Calculated properties

| compound | symmetry | method | result |
|---|---|---|---|
| Hf2Nb3MoN6 | Amm2 | SevenNet-0 (machine-learned potential) | volume of the conventional unit cell (Z = 2) 265.6 Å³ |
| Cs3NiO2(O2)2 | C2 | r2SCAN+U | volume of the conventional unit cell (Z = 4) 928.0 Å³ |
| HfZr2GeO8 | I4/mmm | PBEsol | volume of the conventional unit cell (Z = 2) 249.2 Å³ |
| CsAgI2 | C2/c | r2SCAN | volume of the conventional unit cell (64 atoms) 2918 Å³ |
| BaPtRuGe2 | I-4m2 | r2SCAN | volume of the conventional unit cell (Z = 2) 216.3 Å³ |
| Hf2Zr2Ta3NbSn4 | C2 | PBEsol | volume of the conventional unit cell (24 atoms) 492.0 Å³ |
| InTe | R3m | optB86b-vdW | volume of the conventional unit cell (hexagonal axes) 430.8 Å³; number of formula units Z 6 |
| Fe2S3N | Pm | r2SCAN | volume of the conventional unit cell 72.62 Å³; number of atoms in the cell 6 |
| CuAg | Pm-3m | PET-OMat-S (machine-learned potential) | volume of the conventional unit cell 29.62 Å³; number of atoms in the cell 2 |
| PdNi3GeSi3 | Pm | r2SCAN | volume of the conventional unit cell 104.0 Å³; number of formula units Z 1 |
| AgZnGaTe3 | C222_1 | HSE06 | volume of the conventional unit cell (Z = 4) 724.8 Å³ |
| Pd2CuAgAu4 | P4/mmm | r2SCAN | volume of the conventional unit cell (8 atoms) 128.7 Å³ |
| BaIrRhC2 | I-4m2 | LDA | volume of the conventional unit cell 154.6 Å³; number of formula units Z 2 |
| BaSr3 | Fm-3m | PBE+SOC | volume of the conventional unit cell (16 atoms) 901.4 Å³ |
| LuGaAl2O6 | R3 | LDA | volume of the conventional unit cell (hexagonal axes, 30 atoms) 290.8 Å³ |
| boehmite (AlO(OH)) | Cmc2_1 | r2SCAN | volume of the conventional unit cell (16 atoms) 128.3 Å³ |